First-principles data

r²SCAN predicts that Ga4AlN4As (Imm2) has a density of 5.584 g/cm³, a mean distance to the nearest neighbour of 2.003 Å, a lattice constant a of 3.340 Å, a lattice constant b of 3.341 Å, a lattice constant c of 23.28 Å and a mean distance from the N site to its 4 nearest neighbours of 1.972 Å.
r²SCAN+rVV10 predicts that amorphous As14Sn11Te75 (remark: a learned potential made the glass) has a density of 5.722 g/cm³, a Young's modulus of 20.380 GPa, a mean coordination of 2.637, a mean bond length of 2.838 Å and a formation energy of 0.056 eV/atom.